Calculated properties

We ran PBEsol on LaRhSi3 [I4mm] and found that its conventional cell volume is 177.0 Å³, its number of atoms in the cell is 10 and its volume per atom is 17.70 Å³.
When trigonal CaCePd₂As₂ [P3̄m1] is calculated with PBEsol, the volume of the conventional unit cell (Z = 1) is 121.7 Å³.
When TaWC<sub>2</sub> [Imma, orthorhombic] is calculated with PBE, the cell volume V (Z = 8) is 347.5 Å³.
When LiCuAl<sub>2</sub>Se<sub>2</sub>S<sub>2</sub> [C2, monoclinic] is calculated with HSE06, the unit-cell volume (Z = 2) is 331.5 Å³ and the volume per atom is 20.72 Å³.
When Ta<sub>2</sub>Nb<sub>5</sub>C<sub>7</sub> [C2/m, monoclinic] is calculated with MACE-MPA-0 (machine-learned potential), the unit cell volume (28 atoms) is 318.1 Å³.
When AgInS [Ima2, orthorhombic] is calculated with r2SCAN+D3(BJ), the conventional cell volume is 591.5 Å³ and the number of atoms in the cell is 24.
We ran rev-vdW-DF2 on Y<sub>2</sub>NBr<sub>2</sub> [R-3m, rhombohedral] and found that its cell volume (hexagonal axes, 15 atoms) is 333.8 Å³.
We ran r²SCAN on Mo<sub>2</sub>C [P-3m1, trigonal] and found that its unit-cell volume (3 atoms) is 37.45 Å³.
When Cd<sub>2</sub>STe [P-4m2, tetragonal] is calculated with Stillinger-Weber (force field), the unit cell volume is 116.5 Å³ and the number of atoms in the cell is 4.
We ran PBEsol on AgNi<sub>2</sub>Al [F-43m, cubic] and found that its unit-cell volume is 203.2 Å³, its number of formula units Z is 4 and its volume per atom is 12.70 Å³.
We ran r2SCAN+rVV10 on LaTeCl [Pnma, orthorhombic] and found that its unit-cell volume is 338.9 Å³ and its number of atoms in the cell is 12.
We ran r²SCAN on TiHfCN [P4/mmm, tetragonal] and found that its cell volume V is 43.94 Å³ and its number of atoms in the cell is 4.
When L21 MnRh<sub>2</sub>Al is calculated with r2SCAN+rVV10, the cell volume (16 atoms) is 215.0 Å³.
We ran MACE-MPA-0 (machine-learned potential) on MnCdAl<sub>4</sub>O<sub>8</sub> [F-43m, cubic] and found that its unit cell volume (Z = 4) is 591.2 Å³.
When Ba<sub>3</sub>ZrO<sub>5</sub> [Pmm2, orthorhombic] is calculated with r²SCAN, the volume of the conventional unit cell is 163.7 Å³ and the number of atoms in the cell is 9.
We ran r²SCAN on Mn<sub>2</sub>NiZnN [P4/mmm, tetragonal] and found that its cell volume V is 58.05 Å³ and its number of atoms in the cell is 5.